First-principles data

DFT (r2SCAN) run on Nb₂In (space group I4/mmm) finished: E_form = -0.1 eV atom⁻¹
SevenNet-l3i5 (machine-learned potential) run on Nb₅CoRu₅Pt (space group Imm2) finished: E_form = -0.3 eV atom⁻¹